1. CaMgSn<sub>2</sub>As<sub>4</sub> (I-4, #82): G0W0 from r²SCAN (with r²SCAN's spin-orbit coupling added) theoretical least direct gap by G0W0 with spin-orbit coupling 1.38 eV, theoretical excess of the least direct gap over the band gap by G0W0 with spin-orbit coupling 0.00 eV
2. MgAlSiP<sub>3</sub> (Cm, #8): G0W0 from r²SCAN theoretical least direct gap by G0W0 with spin-orbit coupling 1.63 eV, theoretical excess of the least direct gap over the band gap by G0W0 with spin-orbit coupling 0.00 eV